CaMnFeC2 (space group Fdd2) by PBEsol+DMFT -> electronic specific heat coefficient C_el/T 10.775 mJ/(mol K²)
LuCrO4 (space group I41/amd), (110) surface, 4.9 Å film by PBEsol+DMFT -> electronic specific heat coefficient C_el/T 40.440 mJ/(mol K²)
V₄CrCo₃ (space group P4/mmm), (001)-plane biaxial strain: +1% by PBEsol+DMFT -> electronic specific heat coefficient C_el/T 75.432 mJ/(mol K²)
LiMgNiPb (space group F4̄3m) by PBEsol+DMFT -> electronic specific heat coefficient C_el/T 3.432 mJ/(mol K²)
(010)-oriented PtNi₂ surface (space group Cmcm), 11.0 Å thick by PBEsol+DMFT -> electronic specific heat coefficient C_el/T 43.86 mJ/(mol K²)
Co₃Cu (space group Pmmn) by PBEsol+DMFT -> electronic specific heat coefficient C_el/T 122.72 mJ/(mol K²)
TaRhCo₄ (space group F4̄3m) by PBEsol+DMFT -> electronic specific heat coefficient C_el/T 63.54 mJ/(mol K²)
TaMoCo4Al2 (space group P4/mmm), +1.5% biaxial strain in the (001) plane, other dimensions held by PBEsol+DMFT -> electronic specific heat coefficient C_el/T 65.344 mJ/(mol K²)
TaTiN₂ (space group Pmn2₁) by PBEsol+DMFT -> electronic specific heat coefficient C_el/T 5.436 mJ/(mol K²)
LaFe2Si (space group R-3m) by PBEsol+DMFT -> electronic specific heat coefficient C_el/T 73.96 mJ/(mol K²)
YTiZr (space group P3m1), lattice fixed to that of YScZr by PBEsol+DMFT -> electronic specific heat coefficient C_el/T 15.639 mJ/(mol K²)
MnAl (space group Pm3̄m), -0.75% [111] uniaxial strain by PBEsol+DMFT -> electronic specific heat coefficient C_el/T 42.78 mJ/(mol K²)
(010)-oriented W₂Mo₂Co surface (space group Cm), 7.8 Å thick by PBEsol+DMFT -> electronic specific heat coefficient C_el/T 30.940 mJ/(mol K²)
PdNi4AlP (space group P4/mmm) by PBEsol+DMFT -> electronic specific heat coefficient C_el/T 3.542 mJ/(mol K²)
YMnPtP₂ (space group I4̄m2) by PBEsol+DMFT -> electronic specific heat coefficient C_el/T 11.060 mJ/(mol K²)
CoAg (space group P3m1), lattice fixed to that of CoCu by PBEsol+DMFT -> electronic specific heat coefficient C_el/T 12.416 mJ/(mol K²)
Nb2C (space group P-3m1) by PBEsol+DMFT -> electronic specific heat coefficient C_el/T 2.928 mJ/(mol K²); vs experiment: Nb2C (orthorhombic): Sommerfeld coefficient = 0.84 mJ/(mol K²) (low-temperature specific heat)
HfMoSi₃C₅ (space group P3m1) by PBEsol+DMFT -> electronic specific heat coefficient C_el/T 6.76 mJ/(mol K²)
SiNbO₄ (space group I4̄m2) by PBEsol+DMFT -> electronic specific heat coefficient C_el/T 14.466 mJ/(mol K²)
Y₂TiMoCSi₂ (space group Cm), Cm ordered phase, 100% dissimilar pairs by PBEsol+DMFT -> electronic specific heat coefficient C_el/T 10.675 mJ/(mol K²)
Hf₂Pt₂Co₂ZnGa (space group P4̄m2), +0.75% [110] uniaxial strain by PBEsol+DMFT -> electronic specific heat coefficient C_el/T 49.392 mJ/(mol K²)
Nb₄W₂CoNi (space group R3̄m) by PBEsol+DMFT -> electronic specific heat coefficient C_el/T 30.136 mJ/(mol K²)
ordered Mg₀.₅Zn₀.₅TiPt₂ (space group R3̄m) by PBEsol+DMFT -> electronic specific heat coefficient C_el/T 7.648 mJ/(mol K²)
TiW₂NiSi₄ (space group Pm) by PBEsol+DMFT -> electronic specific heat coefficient C_el/T 15.160 mJ/(mol K²)
Sc4RhCu2In (space group R-3m) by PBEsol+DMFT -> electronic specific heat coefficient C_el/T 10.392 mJ/(mol K²)
NbW₃Se₇Te (space group P3m1) by PBEsol+DMFT -> electronic specific heat coefficient C_el/T 19.48 mJ/(mol K²)
Ni₄Au (space group R3̄m), pressurized to 8 GPa by PBEsol+DMFT -> electronic specific heat coefficient C_el/T 112.05 mJ/(mol K²)
CaCoSb₂ (space group P4/nmm) by PBEsol+DMFT -> electronic specific heat coefficient C_el/T 12.640 mJ/(mol K²)
Ta2Co (space group I4/mcm), -1% biaxial strain in the (110) plane by PBEsol+DMFT -> electronic specific heat coefficient C_el/T 5.775 mJ/(mol K²)
Sn₃VN (space group C2/m) by PBEsol+DMFT (remark: doubtful: the cells may differ in a second way, such as a distortion that only some of them made, so their differences needn't come from the stated change) -> electronic specific heat coefficient C_el/T 8.125 mJ/(mol K²)
NiCo₃ (space group Pmmm) by PBEsol+DMFT -> electronic specific heat coefficient C_el/T 62.12 mJ/(mol K²)
corundum-type V2O3 (space group R-3c), +3% uniaxial strain along [11-20], other dimensions held by PBEsol+DMFT -> electronic specific heat coefficient C_el/T 91.80 mJ/(mol K²)